Simulation summary

GGA-PBE predicts that ScInAl2O6 [R3] has a conventional cell volume (hexagonal axes) of 318.2 Å³ and a number of formula units Z of 3.